Simulation summary

Crystal  Symmetry  System  Theory  Remark  Result  measured
amorphous N50Ta36Si14  -  -  r²SCAN  a learned potential made the glass  phonon entropy S_ph (T = 300 K) 2.45 k_B per atom; zero-point energy per atom 70.7 meV atom⁻¹  -
LaMnAlGe2 (lanthanum manganese aluminum germanide)  I-4m2  -  r²SCAN  -  energy above hull (E_hull) 0.0 meV atom⁻¹; cohesive energy 4.32 eV atom⁻¹; density of states at the Fermi energy 0.17 per eV per atom; unrenormalized Sommerfeld coefficient γ_0 2.05 mJ/(mol K²); ρ_calc 6.13 g/cc  -
Ti4Ir5Al  P4/mmm  -  r²SCAN  -  energy above hull (E_hull) 110 meV atom⁻¹; cohesive energy 6.69 eV atom⁻¹; density of states at the Fermi energy 1.05 per eV per atom; unrenormalized Sommerfeld coefficient γ_0 24.8 mJ/(mol K²); ρ_calc 13.33 g/cc; formation energy per atom including spin-orbit coupling -0.886 eV atom⁻¹  -
a-Hf23.8Al16.5O34.6N25.1  -  -  r2SCAN+rVV10  a learned potential made the glass  phonon entropy S_ph (T = 300 K) 2.14 k_B per atom; zero-point energy per atom 76.8 meV atom⁻¹  -
C3S6Ta6Zr  C2/m  -  r²SCAN  -  energy above hull (E_hull) 29 meV atom⁻¹; cohesive energy 7.00 eV atom⁻¹; density of states at the Fermi energy 0.33 per eV per atom; unrenormalized Sommerfeld coefficient γ_0 12.5 mJ/(mol K²); ρ_calc 9.12 g/cc; formation energy per atom including spin-orbit coupling -1.123 eV atom⁻¹  -
BaCaNi2Si2 (barium calcium nickel silicide)  P4mm  -  PBEsol+DMFT  -  electronic specific heat coefficient C_el/T 10.446 mJ/(mol K²)  -
HRhTe2  Pmn2_1  -  PBEsol+DMFT  -  electronic specific heat coefficient C_el/T 3.108 mJ/(mol K²)  -
Cu2ZnInS4 (copper zinc indium sulfide)  I-42m  -  r²SCAN  -  energy above hull (E_hull) 19 meV atom⁻¹; cohesive energy 3.56 eV atom⁻¹; density of states at the Fermi energy 0.56 per eV per atom; unrenormalized Sommerfeld coefficient γ_0 10.56 mJ/(mol K²); ρ_calc 4.57 g/cc  -
Li-Hg-Al compound Li8HgAl2  R-3m  -  r²SCAN  -  energy above hull (E_hull) 17 meV atom⁻¹; cohesive energy 2.02 eV atom⁻¹; density of states at the Fermi energy 0.37 per eV per atom; unrenormalized Sommerfeld coefficient γ_0 9.6 mJ/(mol K²); ρ_calc 2.76 g/cc; formation energy per atom including spin-orbit coupling -0.195 eV atom⁻¹  -
CNbSnV  P-3m1  -  PBEsol+DMFT  -  electronic specific heat coefficient C_el/T 6.096 mJ/(mol K²)  -
Sr-Mg-Sn compound SrMgSn  Pnma  -  r²SCAN  -  lowest optical phonon frequency at Γ (imaginary shown as negative) 62.12 cm^-1; α_V/3 (300 K) 15.91 ×10⁻⁶ K⁻¹; Gruneisen gamma at 300 K 1.401; C_p(300 K) 73.41 J/(mol K); S at 298.15 K 117.27 J/(mol K)  -
Ta-Nb compound Ta3Nb4  I4/mmm  (110)-oriented surface, 4.6 Å film  PBEsol+DMFT  -  electronic specific heat coefficient C_el/T 24.507 mJ/(mol K²)  -
Rb4K3F8 (rubidium potassium fluoride)  C2/m  -  r²SCAN  -  energy above hull (E_hull) 83 meV atom⁻¹; cohesive energy 3.48 eV atom⁻¹; density of states at the Fermi energy 1.00 per eV per atom; unrenormalized Sommerfeld coefficient γ_0 35.4 mJ/(mol K²); ρ_calc 3.00 g/cc  -
NaCo(SO4)F·2H2O  P2_1/m  -  r2SCAN+U  -  C_v(50 K) 41 J/(mol K); C_v(100 K) 95 J/(mol K); C_v(200 K) 165 J/(mol K); C_v(298 K) 209 J/(mol K); C_v(600 K) 270 J/(mol K); C_v(1000 K) 301 J/(mol K)  -
CrVMoO7  P-1  -  r2SCAN+U  -  C_v(50 K) 30 J/(mol K); C_v(100 K) 76 J/(mol K); C_v(200 K) 143 J/(mol K); C_v(298 K) 178 J/(mol K); C_v(600 K) 224 J/(mol K); C_v(1000 K) 239 J/(mol K)  -
La3CoIn3Si2 (lanthanum cobalt indium silicide)  P-62m  -  r²SCAN  -  energy above hull (E_hull) 106 meV atom⁻¹; cohesive energy 4.27 eV atom⁻¹; density of states at the Fermi energy 0.30 per eV per atom; unrenormalized Sommerfeld coefficient γ_0 6.39 mJ/(mol K²); ρ_calc 6.74 g/cc  -
HfNiC (hafnium nickel carbide)  P-62m  -  PBEsol+DMFT  -  electronic specific heat coefficient C_el/T 0.825 mJ/(mol K²)  -
calcium sulfate (CaSO4)  Pmn2_1  -  a learned potential, harmonic, on a structure that the potential relaxed and DFT didn't  -  MLIP ratio of the top to the bottom of the first phonon gap (1 if gapless) 1.14; zero-point vibrational energy (ZPVE) from a machine-learning interatomic potential 92.1 meV atom⁻¹; vibrational entropy at 298 K from a machine-learning potential 113.4 J/(mol K)  CaSO4 (Cmcm): standard entropy 106.7 J/(mol K) (298 K, insoluble form)
CrZrWN3 (chromium zirconium tungsten nitride)  P3m1  -  PBEsol+DMFT  -  electronic specific heat coefficient C_el/T 12.132 mJ/(mol K²)  -
Fe3Al2B2 (iron aluminum boride)  Cmmm  -  PBEsol+DMFT  -  electronic specific heat coefficient C_el/T 32.900 mJ/(mol K²)  -
hcp copper (Cu)  -  -  r²SCAN  -  lowest optical phonon frequency at Γ (imaginary shown as negative) 114.6 cm^-1; α_V/3 (300 K) 14.59 ×10⁻⁶ K⁻¹; α_⊥c(300 K) 14.42 ×10⁻⁶ K⁻¹; linear thermal expansion coefficient parallel to the c axis at 300 K 14.91 ×10⁻⁶ K⁻¹; Gruneisen gamma at 300 K 2.059; C_p(300 K) 24.36 J/(mol K)  Cu (Fm-3m): linear thermal expansion coefficient 17 10⁻⁶/K (annealed), linear thermal expansion coefficient 17 10⁻⁶/K (mean value), linear thermal expansion coefficient 16 10⁻⁶/K (bonding wire), Grüneisen parameter 1.96 (derived from expansion, compressibility and heat capacity); Cu (fcc, Fm-3m): heat capacity 24.5 J/(mol K) (293 K)
Ti2Ag  I4/mmm  +0.75% uniaxial strain along [100]  PBEsol+DMFT  -  electronic specific heat coefficient C_el/T 4.530 mJ/(mol K²)  -
a-Si23.5Mg20.8O31.8N24  -  -  r2SCAN+rVV10  a learned potential made the glass  phonon entropy S_ph (T = 300 K) 1.64 k_B per atom; zero-point energy per atom 94.1 meV atom⁻¹  -
Lu-Sc-Ti-Co compound LuScTi4Co6  I4/mmm  -  PBEsol+DMFT  -  electronic specific heat coefficient C_el/T 52.92 mJ/(mol K²)  -